r²SCAN with HSE06 band edges gives a Mg-on-Cu substitution in hexagonal Ca1 Cu1 P1 (P6<sub>3</sub>/mmc) a (+1/0) thermodynamic transition level above the valence band edge of 0.38 eV and a (+1/0) thermodynamic transition level below the conduction band edge of 0.03 eV.
r2SCAN meta-GGA gives cubic Co1 Cu1 Ga1 Pt1 (F-43m) a formation energy from the elements of -0.28 eV atom⁻¹.
r2SCAN meta-GGA gives tetragonal Cu1 Hf1 Y1 (I4/mmm) a 400–700 nm absorption cross section per volume of a sphere in water in the small-particle limit of 18 μm²/μm³ and a 700–1350 nm absorption cross section per volume of a sphere in water in the small-particle limit of 5.3 μm²/μm³.
MACE-MPA-0 (machine-learned potential) gives rhombohedral Cd4 S2 Te3 Zn1 (R3m) a minimum optical phonon frequency ω<sub>min</sub> at the Γ point (imaginary modes negative) of 21.95 cm-1.